Th2URe2 (P4/mbm) by DFT (r2SCAN) → unit cell volume 233.3 Å³, number of atoms in the cell 10
La5Pt2In (I4/mcm) by DFT (r2SCAN) → unit-cell volume 962.6 Å³, number of formula units Z 4